First-principles data

* Y$_3$Ag$_2$Al$_3$ [Cmcm]: r²SCAN Bader partial charge averaged over Y sites 1.59 e, Bader partial charge averaged over Ag sites -1.93 e, Bader partial charge averaged over Al sites -0.30 e
* Ba$_2$CaMoO$_6$ [C2/m]: HSE06 theoretical direct gap E$_g$^dir 3.55 eV, theoretical band gap with SOC 3.53 eV
* KSrBr3 [R-3]: r2SCAN+rVV10 total magnetic moment per atom 0.00 μ_B/atom
* WNiAl [Cmmm]: SevenNet-l3i5 (machine-learned potential) (remark: doubtful: it relaxed to a cell whose proportions differ from the given one's by over 8%; without LO-TO splitting) highest-frequency Γ mode without LO–TO splitting 320 cm-1